Calculated properties

Crystal; Symmetry; Method; Result
Ag₂IrCuAl₂; F222; vdW-DF-cx; unit-cell volume (24 atoms) 387.2 Å³
Rb₃TlBe₂F₈; P3̄m1; r2SCAN; "unit-cell volume 247.9 Å³; number of formula units Z 1"
PdAg₂; I4/mmm; WC; unit-cell volume (6 atoms) 95.96 Å³
c-Zr3N4; I-43d; MS2; "unit-cell volume (Z = 4) 306.3 Å³; volume per atom 10.94 Å³"
L12 ZrPt₃; Pm3̄m; LDA; unit-cell volume (Z = 1) 63.02 Å³
LiEu₂Zn; P4/mmm; r²SCAN+rVV10; unit-cell volume (Z = 1) 112.4 Å³
Rb₃Sb₇; P6₃mc; r2SCAN; unit-cell volume (20 atoms) 1203 Å³
HgMgSeTe; R3m; TPSS; "unit-cell volume (hexagonal axes) 380.7 Å³; number of atoms in the cell 12; volume per atom 31.72 Å³"